First-principles data

Crystal & Space group & Method & Result \\
\hline
S3SeTaW & #156 & rVV10 & conventional cell volume (12 atoms) 240.2 Å³ \\
ordered Sn0.5Ge0.5 & #166 & PET-OMat-S (machine-learned potential) & cell volume (hexagonal axes, 12 atoms) 364.8 Å³; volume per atom 30.40 Å³ \\
B3CrTa & #63 & r²SCAN & volume of the conventional unit cell 180.2 Å³; number of formula units Z 4 \\
InS3Sb & #36 & HSE06+D3(BJ) & volume of the unit cell (20 atoms) 450.8 Å³; volume per atom 22.54 Å³ \\
antiperovskite Fe3NNi & - & GGA-PBEsol & volume of the conventional unit cell 51.08 Å³; number of atoms in the cell 5 \\
YbO & Fm-3m & r2SCAN+rVV10 & unit-cell volume (Z = 4) 107.0 Å³ \\
Ag16CoHg8O32Si7 & #1 & r²SCAN & cell volume V (64 atoms) 915.8 Å³; volume per atom 14.31 Å³ \\
Cs2RuF2I2Br2 & Fmmm & HSE & unit cell volume 1340 Å³; number of atoms in the cell 36 \\
GaNi2V & #11 & GGA-PBEsol & unit cell volume (Z = 2) 93.97 Å³; volume per atom 11.75 Å³ \\
Ag2YZr & #38 & HSE & unit-cell volume 179.2 Å³; number of formula units Z 2 \\
low-cristobalite GaO4P & - & HSE & volume of the conventional unit cell (Z = 4) 356.4 Å³ \\
wurtzite InSb & #186 & DFT-LDA & volume of the conventional unit cell 134.9 Å³; number of atoms in the cell 4 \\
ordered AlP0.5Sb0.5 & #26 & r²SCAN & volume of the unit cell 197.0 Å³; number of atoms in the cell 8; volume per atom 24.63 Å³ \\
MgZnS2 & Pmc21 & r²SCAN & unit cell volume 168.6 Å³; number of atoms in the cell 8 \\
farringtonite-type Co3O8P2 & - & PBE+U & unit cell volume (26 atoms) 330.2 Å³ \\
As2GaIn & #156 & r²SCAN & volume of the unit cell 102.4 Å³; number of formula units Z 1; volume per atom 25.60 Å³ \\